Cl4GaHg [#2] by r²SCAN+rVV10 => elastic constant C11 24.6 GPa, elastic constant C12 8.7 GPa, elastic constant C13 7.8 GPa, elastic constant C22 18.8 GPa, elastic constant C23 8.0 GPa, elastic constant C33 25.4 GPa